Calculated properties

PBEsol gives CaC2 (space group I4/mmm) a volume of the unit cell of 92.48 Å³ and a number of atoms in the cell of 6.